## CrZnBaF₇ (P2₁/c)
r2SCAN+U results
closest Cr–F contact distance: 1.87 Å
closest Zn–F contact distance: 1.91 Å
closest Ba–F contact distance: 2.62 Å

## La2SiTe (P4/mmm)
r2SCAN+rVV10 results
closest La–Si contact distance: 3.17 Å
closest La–Te contact distance: 3.17 Å

## PdY₂Sb₂ (P6₃mc)
r2SCAN+rVV10 results
closest Pd–Sb contact distance: 2.70 Å
closest Y–Pd contact distance: 2.94 Å
closest Y–Sb contact distance: 3.06 Å

## InLaCa (P6₃/mmc)
r2SCAN results
closest La–In contact distance: 3.24 Å
nearest-neighbour Ca–Ca distance: 3.55 Å

## AgIrLa₂ (Pnma)
r2SCAN results
closest La–Ir contact distance: 2.92 Å
closest Ir–Ag contact distance: 3.05 Å

## InIr₂Sr₆ (Immm)
r2SCAN results
nearest-neighbour Ir–Ir distance: 2.51 Å
closest Sr–Ir contact distance: 3.09 Å
closest Sr–In contact distance: 3.41 Å

## ZrPtGa (P-62c)
r2SCAN results
closest Pt–Ga contact distance: 2.61 Å
closest Zr–Pt contact distance: 2.79 Å

## RhPt (Pmmn)
r2SCAN results
closest Rh–Pt contact distance: 2.69 Å

## C₈H₄N₄S₂ (P2₁/c)
r2SCAN+rVV10 results
closest C–H contact distance: 1.08 Å
closest C–N contact distance: 1.32 Å
closest C–S contact distance: 1.76 Å

## Cd₂CuF₈ (C2/m)
r2SCAN results
closest Cu–F contact distance: 1.75 Å
closest Cd–F contact distance: 2.21 Å

## InCuPtZr (F-43m)
r2SCAN results
closest Pt–In contact distance: 2.82 Å
closest Zr–Cu contact distance: 2.82 Å

## TaTcS4 (Pm)
r2SCAN+rVV10 results
closest Tc–S contact distance: 2.39 Å
closest Ta–S contact distance: 2.42 Å

## ScMnCa₂O₆ (P2₁/c)
r2SCAN+U results
closest Mn–O contact distance: 1.88 Å
closest Sc–O contact distance: 2.06 Å
closest Ca–O contact distance: 2.33 Å

## Al₃PtTa₂ (R-3m)
r2SCAN results
closest Pt–Al contact distance: 2.51 Å
nearest-neighbour Ta–Ta distance: 2.92 Å

## GaW₂Si₃ (P4mm)
r2SCAN results
closest W–Si contact distance: 2.58 Å
nearest-neighbour Si–Si distance: 2.64 Å
closest Ga–Si contact distance: 2.65 Å

## TiSrRbBr₆ (Cc)
r2SCAN+U+rVV10 results
closest Ti–Br contact distance: 2.58 Å
closest Sr–Br contact distance: 3.09 Å
closest Rb–Br contact distance: 3.29 Å